Crystal & Symmetry & System & Method & Remark & Result & observed \\
\hline
Rb$_2$PdBr$_4$Cl$_2$ & No. 139 & - & r2SCAN+rVV10 & - & energy above hull 4 meV/atom; cohesive energy 2.89 eV/atom; density 4.24 g/cm³ & - \\
monoclinic Ca$_3$V$_2$O$_8$(100) with an orthorhombic Cr$_3$C$_2$(001) overlayer & - & - & r2SCAN+rVV10 & - & shortest distance across 1.94 Å; interface dipole 1.49 eV & - \\
Y5RuAg4 & P4/mmm & - & r2SCAN & - & states at the Fermi level per eV per atom of its element (Y 4d) 0.73; states at the Fermi level per eV per atom of its element (Ru 4d) 0.43; states at the Fermi level per eV per atom of its element (Ag 4d) 0.059 & - \\
tetragonal MgF$_2$(100) with a cubic BP(100) overlayer, fit 2 & - & - & r2SCAN+rVV10 & - & shortest distance across 2.82 Å & - \\
cubic BaSnO$_3$(100) with a tetragonal HfO$_2$(001) overlayer & - & - & r2SCAN+rVV10 & - & work of separation 1.69 J/m²; shortest distance across 1.99 Å; interface dipole 0.88 eV & - \\
InGa$_5$NPSb$_4$ & No. 25 & - & r2SCAN & - & density of states within about 0.4 eV of the Fermi level 0.052 states/eV per atom; highest zone-centre vibration of the computed cell 578.4 cm⁻¹ & - \\
Im-3m Nb(111) on P63/mmc BaAgSb(11-20), fit 3 & - & - & r2SCAN+rVV10 with HSE06 band edges & this method failed a lab check: a barrier's change between two metals on one substrate & electron barrier 0.368 eV; hole barrier -0.0131 eV & - \\
PtO(PO$_4$) & No. 15 & - & HSE06 & - & computed band gap 0.00 eV & - \\
HgGa4P4Se & R3m & - & GW (G0W0@r2SCAN) & - & computed band gap 1.75 eV & - \\
Fe$_2$CoRhP$_2$ & No. 26 & - & r2SCAN & - & resistivity times mean free path along worst axis 43.8 ×10⁻¹⁶ Ω m²; spin polarisation of current 21 % & - \\
Sc$_2$Ir$_2$O$_7$ & No. 227 & vanadium on the Ir site, sublattice concentration 1/8 & r2SCAN & - & density of states within about 0.4 eV of the Fermi level 0.334 states/eV per atom; spin polarisation near the Fermi level -34.58 %; net spin moment of the cell 4.037 μB; largest spin moment on one atom 0.595 μB & - \\
weberite-type Ca$_2$Sb$_2$O$_7$ & - & O vacancy defect, 8h site at (0, 0.09, 0.27) & r2SCAN with HSE06 band edges & further charges may be stable & transition level above valence band (+2/0) 2.40 eV; transition level below conduction band (+2/0) 1.38 eV & - \\
Cu8GeSe6 & Cc & - & r2SCAN & - & band centre from the valence band top (filled shells, Se 4p) -3.82 eV & - \\
GaSb/In$_{0.8125}$Al$_{0.1875}$Sb heterojunction on In$_{0.3125}$Ga$_{0.6875}$Sb(001) & - & - & HSE06+SOC & - & electron barrier from the first layer into the second 0.159 eV; hole barrier from the first layer into the second 0.0338 eV; computed first layer's gap 0.296 eV; computed second layer's gap 0.489 eV & - \\
Nb$_2$MoCu & No. 123 & - & r2SCAN & - & permittivity at 633 nm (ε1) -1.5; permittivity at 633 nm (ε2) 26 & - \\
hexagonal C40 TiSi$_2$ & - & uniaxial [1$\bar{1}$00] strain of +1% & PBEsol & - & computed band gap 0.00 eV & unstrained TiSi2 (ε): band gap 0 eV (metallic, no gap) \\